DFT results

Calculations on Ce4O4I3Br (P4mm) with r²SCAN+rVV10 yield an energy above hull (E_hull) of 4 meV per atom, a cohesive energy E_c of 5.93 eV per atom and a density ρ of 6.13 g/cc.
Calculations on Ba2Rh4Ge5 (Cmcm) with r2SCAN yield an occupation n_4p per Ge atom of 2.9 and a Ge 4p-band center vs. E_F (occupied states) of -3.21 eV.
Calculations on Tl4Ni3PdO14 (R-3m) with r²SCAN+U yield a K_0 of 202 GPa.
Calculations on Y2FeCoAl4 (Amm2) with r2SCAN yield a volume of 18 A^3/atom.
With r²SCAN+rVV10, we obtain for LaAsP4 (P2_1/m) a ΔE_f of -0.7 eV per atom.
With r2SCAN, we obtain for the (111) surface of Sc6Ga2O (Fm-3m) (outermost layer half a plane of O, subsurface Sc3Ga) a direction-averaged surface stress (tensile positive) of 0.1 N/m.
Calculations on Bi2CrInO6 (R3) with r2SCAN yield a volume of 13 A^3/atom.
Calculations on RbMnICl6 (Cm) with r²SCAN+U+rVV10 shifted to the HSE06 gap yield a calculated absorption threshold measured from the band-gap energy of 0.00 eV, a photon energy hν at the 10 per micron onset of direct absorption of 1.37 eV, a direct optical absorption coefficient α at λ = 589 nm of 15 per μm and a theoretical maximum power conversion efficiency of a 0.5 μm thick solar cell from direct absorption of 32.8 %.
Calculations on VC (Cmcm) (on the lattice of VB) with vdW-DF3-opt2 yield a density of states within about 0.2 eV of the Fermi energy of 0.798 states/eV per atom and a mean Fermi velocity ⟨v_F⟩ of 3.608 10⁵ m/s.
Calculations on TaWO5 (C2/c) with GAM (remark: doubtful: it relaxed to a cell whose proportions differ from the given one's by over 8%) yield a volume of 13 A^3/atom.
With r2SCAN, we obtain for La3Mg2Pt3In (Amm2) an elastic constant C11 of 121 GPa, an elastic constant C12 of 69.7 GPa, an elastic constant C13 of 72.5 GPa, an elastic constant C22 of 109 GPa, an elastic constant C23 of 54.4 GPa and an elastic constant C33 of 112 GPa.
With HSE06, we obtain for Sc10SbAs7Se2 (Pm) a density of states within about 0.4 eV of the Fermi energy of 0.208 states/eV per atom and an enthalpy of mixing ΔH_mix from the I4/m end members Sc5Sb4Se and Sc5As4Se of 13.48 meV per atom.
Calculations on conduction electrons in strontium fluorosilicate (SrSiF6) (R-3m) with HSE06 with spin–orbit coupling yield a S (300 K, doping 1e+18 cm⁻³) of -405 μV/K, a S (300 K, doping 1e+19 cm⁻³) of -214 μV/K and a S (300 K, doping 1e+20 cm⁻³) of -69 μV/K.
Calculations on PdNiGe2 (P21/m) (-3.6% uniaxial strain along [001], other dimensions held) with HSE06 yield a calculated band gap E_g of 0.0 eV.
With r²SCAN+rVV10, we obtain for C20H22Mo2N2O8 (P-1) a valence-band separation E_v1 − E_v2 of 0.21 eV.
With r2SCAN, we obtain for Sr2Ag5Al5 (Amm2) an interband part of Im ε(ω) at a photon energy of 0.5 eV of 87, an interband part of Im ε(ω) at a photon energy of 0.75 eV of 42, an interband part of Im ε(ω) at a photon energy of 1 eV of 31, an interband part of Im ε(ω) at a photon energy of 1.25 eV of 24, an interband part of Im ε(ω) at a photon energy of 1.5 eV of 27 and an interband part of Im ε(ω) at a photon energy of 2 eV of 25.